First-principles data

InAl₂Ga₂Sb₃As₂ in Cm, No. 8
functional: PBEsol
unit-cell volume: 546.4 Å³
number of formula units Z: 2

Rb₂KPdCl₄F₂ in C2/m, No. 12
functional: vdW-DF3-opt1
unit-cell volume (Z = 2): 487.4 Å³

rorisite (calcium chlorofluoride) in P4/nmm, No. 129
functional: r2SCAN
unit-cell volume: 102.8 Å³
number of formula units Z: 2

L21 Co₂MnSn
functional: r2SCAN+rVV10
unit-cell volume (16 atoms): 208.5 Å³

ordered Sr₀.₅Ca₀.₅F₂ in R3̄m, No. 166
functional: PBEsol
unit-cell volume (hexagonal axes): 262.5 Å³
number of atoms in the cell: 18
volume per atom: 14.58 Å³

WSTe in P6₃mc, No. 186
functional: MACE-MPA-0+D3(BJ) (machine-learned potential)
unit-cell volume: 127.0 Å³
number of formula units Z: 2
volume per atom: 21.16 Å³

CdPt₃ in Pm3̄m, No. 221
functional: PET-OMat-S (machine-learned potential)
unit-cell volume: 65.91 Å³
number of atoms in the cell: 4

Ti₂Ru₄IrAl₃ in P4mm, No. 99
functional: r2SCAN+rVV10
unit-cell volume (10 atoms): 136.8 Å³
volume per atom: 13.68 Å³